Calculated properties

Within HSE06 + spin-orbit coupling, holes in MgSb4Se7 [C2/m] is found to have a Seebeck coefficient at 600 K (doping 1e+18 per cm³) of 606 μV/K, a Seebeck coefficient at 600 K (doping 1e+19 per cm³) of 432 μV/K, a Seebeck coefficient at 600 K (doping 1e+20 per cm³) of 257 μV/K and a Seebeck coefficient at 600 K (doping 1e+21 per cm³) of 95 μV/K.